- Zr2Ni2AlBi [I-42d]: r2SCAN 11 component of the elastic stiffness tensor in Voigt notation 241 GPa, 12 component of the elastic stiffness tensor in Voigt notation 67.9 GPa, 13 component of the elastic stiffness tensor in Voigt notation 65.1 GPa, 33 component of the elastic stiffness tensor in Voigt notation 235 GPa, 44 component of the elastic stiffness tensor in Voigt notation 67.9 GPa, 66 component of the elastic stiffness tensor in Voigt notation 68.0 GPa